Calculations on bismuth(III) telluride [P$\bar{3}$c1] with optB88-vdW yield an interlayer slip barrier per unit area of 0.83 meV/Å^2 and a barrier height for layer gliding (at the higher-barrier gap where there are two) of 0.83 meV/Å^2.
With r2SCAN+rVV10, we obtain for Ti2CBr2 [R-3m] an interlayer slip barrier per unit area of 1.37 meV/Å^2 and a barrier height for layer gliding (at the higher-barrier gap where there are two) of 1.37 meV/Å^2.
Calculations on Mn7As10O18Cl8 [P-1] with r2SCAN+U+rVV10 yield an interlayer slip barrier per unit area of 5.92 meV/Å^2.
With r2SCAN+rVV10, we obtain for TeSe$_{4}$ [Cc] an interlayer slip barrier per unit area of 3.75 meV/Å^2 and a barrier height for layer gliding (at the higher-barrier gap where there are two) of 3.75 meV/Å^2.
Calculations on Ge$_{4}$As$_{2}$Te$_{7}$ [R$\bar{3}$m] with r2SCAN+D4 yield an interlayer slip barrier per unit area of 1.80 meV/Å^2.
With r2SCAN+rVV10, we obtain for Ta$_{3}$MoS$_{8}$ [P6$_{3}$/mmc] an interlayer slip barrier per unit area of 1.98 meV/Å^2 and a barrier height for layer gliding (at the higher-barrier gap where there are two) of 1.98 meV/Å^2.
With r2SCAN+rVV10, we obtain for Ba3CuAg [C2/m] an interlayer slip barrier per unit area of 5.52 meV/Å^2 and a barrier height for layer gliding (at the higher-barrier gap where there are two) of 5.52 meV/Å^2.
Calculations on Ho3N2 [P-3m1] with r2SCAN+D4 yield an interlayer slip barrier per unit area of 9.63 meV/Å^2 and a barrier height for layer gliding (at the higher-barrier gap where there are two) of 9.63 meV/Å^2.